Simulation summary

At the PBEsol level, Al3CoNb2 in R-3m shows a cell volume V (hexagonal axes, 18 atoms) of 261.6 Å³. According to r²SCAN, SnMg2O4 in P4122 has a unit cell volume of 322.6 Å³ and a number of formula units Z of 4. At the PBE level, CuPt-ordered In2AsSb shows a unit cell volume (hexagonal axes) of 392.5 Å³ and a number of formula units Z of 3. At the PBE level, Ti4GeC3 in P-43m shows a unit-cell volume of 123.5 Å³, a number of atoms in the cell of 8 and a volume per atom of 15.43 Å³. At the PBEsol level, SnNiCu2 in F-43m shows a unit cell volume of 212.6 Å³ and a number of atoms in the cell of 16. At the r2SCAN+rVV10+SOC level, WSTe in R3m shows a unit cell volume (hexagonal axes, Z = 6) of 391.2 Å³. According to PET-OMat-S (machine-learned potential), tetragonal WO3 in P4/nmm has a volume of the conventional unit cell of 114.8 Å³ and a number of atoms in the cell of 8. At the LAK level, NiCu3 in Pm-3m shows a unit cell volume of 47.50 Å³, a number of atoms in the cell of 4 and a volume per atom of 11.88 Å³. According to MACE-MPA-0 (machine-learned potential), Pb2BO3Br in P321 has a volume of the conventional unit cell (7 atoms) of 147.8 Å³ and a volume per atom of 21.11 Å³. According to MACE-MPA-0 (machine-learned potential), SnAl4SiO10 in Amm2 has a conventional cell volume of 332.4 Å³ and a number of formula units Z of 2. According to PET-OMat-S (machine-learned potential), NiFe2 in I4/mmm has a conventional cell volume of 68.24 Å³ and a number of formula units Z of 2. According to PET-OMat-S (machine-learned potential), ordered CsPbICl1.5Br0.5 in Amm2 has a conventional cell volume (20 atoms) of 832.1 Å³. At the r2SCAN+rVV10 level, ScTe2 in P-3m1 shows a unit cell volume (3 atoms) of 90.63 Å³. At the LDA level, AlNiCo in F-43m shows a volume of the conventional unit cell (12 atoms) of 154.4 Å³. According to r2SCAN+rVV10, WIr2Te6 in P-31m has a volume of the unit cell of 230.9 Å³ and a number of formula units Z of 1. According to PBEsol, B2Al2P3As in Amm2 has a conventional cell volume (Z = 2) of 260.2 Å³ and a volume per atom of 16.26 Å³. At the r2SCAN+D3(BJ) level, InP shows a unit cell volume of 202.9 Å³ and a number of atoms in the cell of 8. According to PBEsol, W2AlCuO8 in C2/c has a cell volume V of 498.5 Å³ and a number of atoms in the cell of 48. According to r²SCAN, Al in P4132 has a cell volume of 328.6 Å³, a number of atoms in the cell of 20 and a volume per atom of 16.43 Å³. According to r²SCAN, hexagonal WSi2 in P6222 has a conventional cell volume of 120.2 Å³, a number of formula units Z of 3 and a volume per atom of 13.35 Å³. According to r²SCAN, Cu6WTa in P4/mmm has a volume of the unit cell of 106.5 Å³, a number of atoms in the cell of 8 and a volume per atom of 13.31 Å³. According to PBEsol, NiLi2N in P6/mmm has a unit cell volume (4 atoms) of 42.52 Å³. According to HSE03, ordered GaP0.25As0.25Sb0.5 in Amm2 has a unit cell volume of 403.8 Å³ and a number of atoms in the cell of 16. According to PBEsol, cubic Laves phase Al2La has a volume of the conventional unit cell of 523.6 Å³, a number of atoms in the cell of 24 and a volume per atom of 21.82 Å³. At the WC level, Cd4Se3S in P-43m shows a unit cell volume of 215.7 Å³ and a number of formula units Z of 1. At the LDA level, P2Se3 in P-3m1 shows a cell volume V of 100.2 Å³ and a number of formula units Z of 1. At the HISS level, In4Al3NP6 in R3m shows a conventional cell volume (hexagonal axes) of 905.5 Å³, a number of atoms in the cell of 42 and a volume per atom of 21.56 Å³. At the PET-OMAD-S (machine-learned potential) level, In2PAs in Pmn21 shows a unit cell volume of 214.2 Å³ and a number of formula units Z of 2. At the r2SCAN-L level, Al3Cu2Y in P6/mmm shows a cell volume (6 atoms) of 98.00 Å³. According to LDA, Cu has a unit cell volume of 43.45 Å³, a number of atoms in the cell of 4 and a volume per atom of 10.86 Å³. According to r2SCAN+rVV10, InCd2CuSe4 in Cm has a unit cell volume (Z = 2) of 419.7 Å³ and a volume per atom of 26.23 Å³. According to PBEsol, Bi2CdK2Rb2 in R-3m has a unit-cell volume (hexagonal axes, Z = 3) of 1004 Å³.